First-principles data

r2SCAN+rVV10 predicts that Sr2BiFeS5 (Pnma) has a site magnetic moment (max.) of 3.42 μB, a spontaneous magnetization of 0.00 T and a magnetic energy difference ΔE = E$_{other}$ − E$_{FM}$ (lowest-energy other order) of -28 meV per magnetic atom.
HSE predicts that WGaSr$_2$O$_6$ (P2$_1$/c) has an ion-clamped dielectric constant of 4.45, a refractive index of 2.11, an optical anisotropy Δn of 0.031, a sub-gap reflectivity R of 0.127 and an electronic contribution to the polarizability of 15.5 Å³ per formula unit.